Simulation summary

Crystal & Symmetry & Functional & Result & experiment \\
\hline
NiTlSbCl$_6$ & P312 & r²SCAN+U+rVV10 shifted to the HSE06 gap & static refractive index n(0) 2.00; electronic dielectric constant 3.99; real part of the complex refractive index at 589 nm 2.07; long-wavelength Δn 0.024; Δn(589 nm) 0.022; Abbe number 17 & - \\
AgIn2Te3At & Cm & r²SCAN+rVV10 shifted to the HSE06 gap & static refractive index n(0) 2.81; electronic dielectric constant 7.90; real part of the complex refractive index at 589 nm 3.29; long-wavelength Δn 0.071; Δn(589 nm) 0.364; direct absorption edge (α = 1 μm⁻¹) 1.36 eV & - \\
SrGeTe3 & P21/c & r²SCAN+rVV10 shifted to the HSE06 gap & static refractive index n(0) 3.04; electronic dielectric constant 9.26; real part of the complex refractive index at 589 nm 3.09; long-wavelength Δn 0.635; Δn(589 nm) 0.134; direct absorption edge (α = 1 μm⁻¹) 0.97 eV & - \\
C$_{18}$H$_{12}$CuN$_6$S$_4$ & P$\bar{1}$ & r²SCAN+rVV10 shifted to the HSE06 gap & static refractive index n(0) 1.97; electronic dielectric constant 3.89; real part of the complex refractive index at 589 nm 2.00; long-wavelength Δn 0.404; Δn(589 nm) 0.690; direct absorption edge (α = 1 μm⁻¹) 2.05 eV & - \\
Np$_2$Li$_6$O$_7$ & P$\bar{1}$ & r²SCAN shifted to the HSE06 gap & static refractive index n(0) 1.82; electronic dielectric constant 3.33; real part of the complex refractive index at 589 nm 1.86; long-wavelength Δn 0.143; Δn(589 nm) 0.171; Abbe number 25 & - \\
Be$_2$ZnCl$_6$ & C2/c & r²SCAN shifted to the HSE06 gap & static refractive index n(0) 1.69; electronic dielectric constant 2.87; real part of the complex refractive index at 589 nm 1.71; long-wavelength Δn 0.014; Δn(589 nm) 0.014; Abbe number 50 & - \\
Ag$_3$IF$_2$ & C2/m & r²SCAN shifted to the HSE06 gap & static refractive index n(0) 2.09; electronic dielectric constant 4.35; real part of the complex refractive index at 589 nm 2.26; long-wavelength Δn 0.100; Δn(589 nm) 0.095; direct absorption edge (α = 1 μm⁻¹) 2.24 eV & - \\
ZrHSI & R3m & r²SCAN+rVV10 shifted to the HSE06 gap & static refractive index n(0) 2.79; electronic dielectric constant 7.78; real part of the complex refractive index at 589 nm 3.05; long-wavelength Δn 0.165; Δn(589 nm) 0.222; Abbe number 7.3 & - \\
Tl2ZnSnBr6 & R-3 & r²SCAN+rVV10 shifted to the HSE06 gap & static refractive index n(0) 2.27; electronic dielectric constant 5.16; real part of the complex refractive index at 589 nm 2.44; long-wavelength Δn 0.081; Δn(589 nm) 0.112; direct absorption edge (α = 1 μm⁻¹) 2.86 eV & - \\
AgNaKPS$_4$ & I$\bar{4}$ & r²SCAN shifted to the HSE06 gap & static refractive index n(0) 2.10; electronic dielectric constant 4.42; real part of the complex refractive index at 589 nm 2.18; long-wavelength Δn 0.081; Δn(589 nm) 0.089; Abbe number 18 & - \\
monoclinic NbFeO$_4$ & P2/c & r²SCAN+U shifted to the HSE06 gap & static refractive index n(0) 2.34; electronic dielectric constant 5.47; real part of the complex refractive index at 589 nm 2.44; long-wavelength Δn 0.137; Δn(589 nm) 0.168; Abbe number 17 & - \\
Th2S3-type Ti$_2$O$_3$ & - & r²SCAN+U shifted to the HSE06 gap & static refractive index n(0) 3.12; electronic dielectric constant 9.71; real part of the complex refractive index at 589 nm 4.22; long-wavelength Δn 0.418; Δn(589 nm) 0.648; direct absorption edge (α = 1 μm⁻¹) 1.64 eV & Ti2O3 (R-3c): electronic permittivity = 27.7 (along c, IR reflectance oscillator fit) \\